Computed values

r²SCAN predicts that orthorhombic CrMnPt2 (Pmmm, #47) (remark: metallic, and in good metals electrons carry most of the heat) has a bulk over shear modulus of 1.79, a longitudinal sound speed of 4.79 km/s, a transverse sound speed of 2.71 km/s, a mean sound speed of 3.02 km/s, a Debye temperature of 368 K and a minimum lattice thermal conductivity of 0.96 W/(m K).
r²SCAN gives tetragonal MgNiPt6 (P4/mmm, #123) an electrons per atom (filled shells, Ni 3d) of 8.7, a band centre from the Fermi level (filled shells, Ni 3d) of -2.05 eV, an electrons per atom (filled shells, Pt 5d) of 9.0 and a band centre from the Fermi level (filled shells, Pt 5d) of -3.49 eV.
r²SCAN gives orthorhombic Sc5TaCo6 (Immm, #71) a bulk modulus of 120 GPa.
r2SCAN+rVV10 gives monoclinic C5H11ClN4O (P21, #4) a mean Bader basin volume (C) of 7.4 Å³, a mean Bader basin volume (H) of 4.9 Å³, a mean Bader basin volume (O) of 16.0 Å³, a mean Bader basin volume (N) of 13.1 Å³ and a mean Bader basin volume (Cl) of 33.4 Å³.
r²SCAN gives W on Hf's site next to Y on Hf's site in HfZrO4 (Pc) (an ordered alloy) a binding energy (positive if they attract) (W_Hf(+2) + Y_Hf(-1) → W_Hf–Y_Hf(+1)) of 0.42 eV, a binding energy (positive if they attract) (W_Hf(+1) + Y_Hf(-1) → W_Hf–Y_Hf(0)) of 0.24 eV, a binding energy (positive if they attract) (W_Hf(0) + Y_Hf(-1) → W_Hf–Y_Hf(-1)) of 0.01 eV and a binding energy (positive if they attract) (W_Hf(-1) + Y_Hf(-1) → W_Hf–Y_Hf(-2)) of -0.09 eV.
SOGGA11 predicts that Ag substituting for Pd (site 1 of 3) in Ca2Pd4ZnGe3 (P-4m2) (1 in 16) (remark: doubtful: it includes the strain energy of another functional's geometry) has a substitution energy of 1.12 eV.
r2SCAN + spin-orbit coupling predicts that FeCu6Zn5 (Cmmm) has a spin magnetisation of 0.25 T.
GGA-PBEsol gives W substituting for Ti in ilmenite NiTiO3 (R-3) (1 in 8) (remark: not the ground state) a substitution energy of 3.18 eV.
r²SCAN gives hexagonal Hf2MoCo3 (P63/mmc, #194) a field gradient Vzz (Hf) of 6.81 ×10²¹ V/m², a field gradient's asymmetry (Hf) of 0.17, a quadrupole coupling size (Hf) of 555 MHz, a highest NQR line (Hf) of 119 MHz, a field gradient Vzz (Mo) of -3.41 ×10²¹ V/m² and a field gradient's asymmetry (Mo) of 0.26.
r²SCAN gives tetragonal SrCu2Zn2 (I4/mmm, #139) a reflectance (450 nm) of 65 %, a reflectance (550 nm) of 79 %, a reflectance (633 nm) of 80 % and a reflectance (650 nm) of 79 %.
r²SCAN predicts that the Cu interstitial (Cu_{i}) in a-La2Hf2O7 (mean value across sites, Fermi level pinned to the valence band edge, Cu reservoir: fcc metal) (remark: the same calculation in HSE06 failed its lab check; a learned potential made the glass) has a formation energy (charge +3) of -2.35 eV, a formation energy (charge +2) of -2.07 eV, a formation energy (charge +1) of -1.01 eV, a formation energy (charge 0) of 2.85 eV and a formation energy (charge -1) of 5.78 eV.
HSE gives the (100) surface of Sr2CuCrO3S (P4/nmm) (5.8 Å film) a magnetic moment of 0.38 μB per atom.
HSE predicts that a H-on-N substitution (HN) in a-Si4N2O5 (avg. over sites, EF = 0 at the VBM, H2 and N2 molecule references) (remark: this method failed its lab check in oxides; a learned potential made the glass; HSE06 spreads holes too much in silica; a lower structure may be missing) has a formation energy (charge +2) of -0.38 eV, a formation energy (charge +1) of 1.72 eV and a formation energy (charge 0) of 3.35 eV.
r2SCAN with HSE06 band edges predicts that a vacant S site (VS) in ternary skutterudite Ge3Ir2S3 (R-3, #148) (18f position, fractional coordinates 0.03, 0.19, 0.83, synthesis conditions most favouring the defect) (remark: further charges may be stable) has a formation energy with Fermi level in mid gap of 2.48 eV.
r²SCAN predicts that Ag8InSn2 (C2/m) has an electrons per atom (filled shells, Ag 4d) of 9.8, a band centre from the Fermi level (filled shells, Ag 4d) of -4.99 eV, an electrons per atom (filled shells, In 5s) of 1.5, a band centre from the Fermi level (filled shells, In 5s) of -5.78 eV, an electrons per atom (filled shells, In 5p) of 2.5 and a band centre from the Fermi level (filled shells, In 5p) of -2.85 eV.
r2SCAN+rVV10 with HSE06 band edges gives P63mc CuI(10-10) on F-43m InP(111)B a valence offset (film less substrate) of -0.0402 eV and a conduction offset (film less substrate) of 1.17 eV.
HSE06 + spin-orbit coupling predicts that electrons in GaAl2P3 (Cc) has a highest power factor over relaxation time (300 K) of 9.2 ×10¹⁰ W/(m K² s), a highest power factor over relaxation time (600 K) of 25 ×10¹⁰ W/(m K² s) and a highest power factor over relaxation time (900 K) of 47 ×10¹⁰ W/(m K² s).
r2SCAN+rVV10 predicts that FePdTe4 (P2/m) (remark: metallic, and in good metals electrons carry most of the heat) has a bulk over shear modulus of 2.24, a longitudinal sound speed of 3.21 km/s, a transverse sound speed of 1.70 km/s, a mean sound speed of 1.90 km/s, a Debye temperature of 194 K and a minimum lattice thermal conductivity of 0.43 W/(m K).
r²SCAN predicts that monoclinic zinc dichromate (ZnCr2O7) (P21, #4) has an electron density of states mass of 7.9 m_e, an effective density of conduction states at 300 K of 5.6e+20 per cm³, a distance to the next conduction band of 0.00 eV, a hole mass of 8.7 m_e, a hole density of states mass of 9.1 m_e and an effective density of valence states at 300 K of 6.9e+20 per cm³.
r2SCAN+U predicts that monoclinic CrP2O7 (P21, #4) has a magnetic moment of 0.20 μB per atom.
r2SCAN+rVV10 gives orthorhombic PtBi2Te (Pnma, #62) an electrons per atom (filled shells, Te 5s) of 1.9, a band centre from the Fermi level (filled shells, Te 5s) of -11.71 eV, an electrons per atom (filled shells, Te 5p) of 4.3 and a band centre from the Fermi level (filled shells, Te 5p) of -3.33 eV.
r²SCAN gives rhombohedral Rb2CrMoN4 (R3, #146) an energy above hull of 26 meV/atom, a cohesive energy of 4.31 eV/atom and a density of 4.40 g/cm³.
r2SCAN+rVV10 gives triclinic C13H11IN2O4S (P-1, #2) an electrons per atom (filled shells, C 2p) of 2.8, a band centre from the valence band top (filled shells, C 2p) of -4.84 eV, an electrons per atom (filled shells, H 1s) of 0.7, a band centre from the valence band top (filled shells, H 1s) of -5.75 eV, an electrons per atom (filled shells, O 2p) of 4.6 and a band centre from the valence band top (filled shells, O 2p) of -3.73 eV.
r²SCAN gives tetragonal CoPt6Cu (P4/mmm, #123) a states at the Fermi level of 0.76 per eV per atom.
r2SCAN+rVV10 gives orthorhombic Sr2OIF (Cmme, #67) a field gradient Vzz (F) of -0.70 ×10²¹ V/m² and a field gradient's asymmetry (F) of 0.42.
GGA-PBEsol gives Ba2GaSe4 (P21/c) a volume of 29.7 Å³ per atom.
r2SCAN+U predicts that the (110) surface of K2NiO2 (I4/mmm) (ending in K2NiO2 over K2NiO2, from the bulk band edges) has a surface ionization energy of 4.82 eV.
r²SCAN predicts that tetragonal CaRuO4 (I41/amd, #141) has an elastic constant (C11) of 115 GPa, an elastic constant (C12) of 50.5 GPa, an elastic constant (C13) of 49.5 GPa, an elastic constant (C33) of 172 GPa, an elastic constant (C44) of 27.7 GPa and an elastic constant (C66) of 8.8 GPa.
PBEsol on HSE06 bands + spin-orbit coupling gives 1T-hafnium disulphide (P-3m1, #164) (uniaxial [11-20] strain of -0.75%) an electron mobility at 300 K (mean over directions) of 31.39 cm²/(V s), an electron mobility at 300 K (along the stress) of 48.40 cm²/(V s) and an electron mobility at 300 K (across the stress, on average) of 22.89 cm²/(V s).
r²SCAN predicts that NaAuHfO3 (P21/c) has a volume of 14.0 Å³ per atom.
HSE gives trigonal CsSrLaBr6 (P-31c, #163) a calculated band gap of 5.89 eV.
r2SCAN+rVV10 gives RbAgHfTe3 (P21/m) an elastic constant (C46) of 1.4 GPa.